Calculated properties

compound, system, theory, remark, result
amorphous Al2O3, "B at an interstitial site (B_i), mean value for the sites sampled", HSE06 hybrid DFT, this method missed its lab check; a learned potential made the glass; only 2 of 6 sites gave a value, "vertical charge transition level above the VBM, charge +2 to +1 4.40 eV; vertical trap depth below the conduction band edge for q = +2 → +1 1.00 eV"
amorphous Sc2O3, "holes trapped by the film itself, mean value for the sites sampled", HSE06 hybrid DFT, this method missed its lab check; a learned potential made the glass; only 1 of 6 sites gave a value, "vertical charge transition level above the VBM, charge +2 to +1 5.40 eV; vertical trap depth below the conduction band edge for q = +2 → +1 0.19 eV; vertical charge transition level above the VBM, charge +1 to +2 -0.61 eV; vertical trap depth below the conduction band edge for q = +1 → +2 5.93 eV"
amorphous ZrO2, "Yb substitutional on Zr (Yb_Zr), mean value for the sites sampled", HSE06 hybrid DFT, this method missed its lab check; a learned potential made the glass; often inside a band, "vertical charge transition level above the VBM, charge -1 to -2 5.61 eV; vertical trap depth below the conduction band edge for q = -1 → -2 -0.40 eV"
amorphous WO3, "Ti on W's site, mean over sites", HSE06 hybrid DFT, this method missed its lab check; a learned potential made the glass; only 1 of 6 sites gave a value, "vertical charge transition level above the VBM, charge -1 to 0 -0.25 eV; vertical trap depth below the conduction band edge for q = -1 → 0 4.10 eV"
amorphous Al2MgO4, "F substitutional on O (F_O), mean value for the sites sampled", HSE06 hybrid DFT, this method missed its lab check; a learned potential made the glass, "vertical charge transition level above the VBM, charge 0 to +1 2.70 eV; vertical trap depth below the conduction band edge for q = 0 → +1 2.46 eV"
amorphous HfO2, "Be substitutional on Hf (Be_Hf), mean value for the sites sampled", HSE06 hybrid DFT, this method missed its lab check; a learned potential made the glass, "vertical charge transition level above the VBM, charge -1 to -2 3.33 eV; vertical trap depth below the conduction band edge for q = -1 → -2 2.29 eV"
amorphous Si4N2O5, "Y substitutional on Si (Y_Si), mean value for the sites sampled", HSE06 hybrid DFT, this method missed its lab check in oxides; a learned potential made the glass; HSE06 spreads holes too much in silica; only 3 of 6 sites gave a value, "vertical charge transition level above the VBM, charge -1 to 0 0.32 eV; vertical trap depth below the conduction band edge for q = -1 → 0 5.25 eV"
amorphous Al2HfO5, "Ta substitutional on Hf (Ta_Hf), mean value for the sites sampled", HSE06 hybrid DFT, this method missed its lab check; a learned potential made the glass, "vertical charge transition level above the VBM, charge +1 to 0 5.46 eV; vertical trap depth below the conduction band edge for q = +1 → 0 0.27 eV; vertical charge transition level above the VBM, charge 0 to +1 3.06 eV; vertical trap depth below the conduction band edge for q = 0 → +1 2.67 eV; vertical charge transition level above the VBM, charge -1 to 0 3.59 eV; vertical trap depth below the conduction band edge for q = -1 → 0 2.14 eV"